Calculated properties

- Cl8 Li2 Mg3 [R-3m]: the RPA on the volume (on r2SCAN's orbitals) equilibrium volume V0 within the random phase approximation (RPA) 21.15 Å3/atom